Mg2MnWO6 (R3) was studied in r²SCAN+U, where its unit-cell volume (hexagonal axes) equals 326.1 Å³, its number of formula units Z equals 3 and its volume per atom equals 10.87 Å³.
Within PET-OMat-S (machine-learned potential), Y3ScSi6Ge6 (Cm) is found to have a unit-cell volume (Z = 2) of 623.1 Å³ and a volume per atom of 19.47 Å³.
Within PET-OMat-S (machine-learned potential), CuPt-ordered GaAlAs2 is found to have a unit-cell volume (hexagonal axes) of 284.1 Å³ and a number of atoms in the cell of 12.
Within optB86b-vdW, tantalum(III) nitride (TaN) (P-62m) is found to have a unit-cell volume of 68.54 Å³ and a number of formula units Z of 3.
Cd2Mg2S3Te (Pmmm) was studied in SevenNet-l3i5 (machine-learned potential), where its unit-cell volume equals 173.7 Å³ and its number of atoms in the cell equals 8.
Within LDA, Ti2Cd (I4/mmm) is found to have a unit-cell volume of 101.3 Å³ and a number of atoms in the cell of 6.
Within PET-MAD-S 1.6 (machine-learned potential), Na2LiS3 (Amm2) is found to have a unit-cell volume (Z = 4) of 495.2 Å³ and a volume per atom of 20.63 Å³.
Within r²SCAN, K4MgZnO4 (I222) is found to have a unit-cell volume of 334.2 Å³, a number of formula units Z of 2 and a volume per atom of 16.71 Å³.
WMoSe4 (P-6m2) was studied in rev-vdW-DF2, where its unit-cell volume equals 123.5 Å³ and its number of atoms in the cell equals 6.
Ta2GaC MAX phase (P63/mmc) was studied in r²SCAN, where its unit-cell volume (8 atoms) equals 113.3 Å³.
Within SCAN+rVV10, AgZnSn (F-43m) is found to have a unit-cell volume (Z = 4) of 248.1 Å³.
Sc2AlTe2Br5 (C2/m) was studied in r²SCAN+D4, where its unit-cell volume (Z = 4) equals 1281 Å³.